First-principles data

Compound	Space group	System	Functional	Remark	Result
Ca2Zr2BiSb	P4mm	-	r²SCAN+rVV10	-	mean interband ε2 from 800 to 2500 nm 10
cubic MgZn₃S₄	P-43m	hole self-trapping	r2SCAN	no self-trapped carrier was found	trapping energy 0.00 eV
hexagonal Zr₃Ti₃CoSe₂	P-62m	-	r2SCAN	-	bulk modulus 140 GPa
Ti2TaVC4	P2/m	-	r2SCAN	-	volume 10.1 Å³ per atom
tetragonal TaNb₆Pd	I4/mmm	-	r2SCAN	-	elastic constant (C11) 264 GPa; elastic constant (C12) 150 GPa; elastic constant (C13) 144 GPa; elastic constant (C33) 271 GPa; elastic constant (C44) 50.6 GPa; elastic constant (C66) 69.6 GPa
orthorhombic Ba₃Ag₁₁	Immm	-	r2SCAN	-	permittivity at 633 nm (ε1) -8.4; permittivity at 633 nm (ε2) 11
triclinic MnAlW₂O₈	P-1	-	r²SCAN+U	-	volume 10.7 Å³ per atom
ZrNi3Ge2	C2/m	-	r2SCAN	-	formation energy -0.55 eV per atom